Simulation summary

rMS-RPBEl predicts that orthorhombic CoGaPdSr (Pmm2, No. 25) (1/1 superlattice) has a net magnetization of 0.32 Bohr magnetons per atom.